| crystal | functional | specific interfacial energy [J/m^2] |
|---|---|---|
| Cr3Si on GaAs(001) | r2SCAN | 2.12 |
| Pt2Ga3 on GaN(10-10) | r2SCAN | 1.18 |
| YSn₃ on top of BeTe(001) | r2SCAN | -0.19 |
| YIn3 on AlGaAs2(110) | r2SCAN | 0.53 |